- Zn2WO4 (space group C2/c): PET-MAD-S 1.6 (machine-learned potential) unit-cell volume (Z = 4) 375.7 Å³
- Pb2ZrTiO6 (PZT 50/50) (space group P4mm): PBEsol unit-cell volume 135.4 Å³, number of atoms in the cell 10
- LiAgZnGeO4 (space group Pc): r²SCAN unit-cell volume (Z = 2) 196.2 Å³
- GeS (germanium monosulfide) (space group Cmcm): rev-vdW-DF2 unit-cell volume 161.3 Å³, number of formula units Z 4, volume per atom 20.16 Å³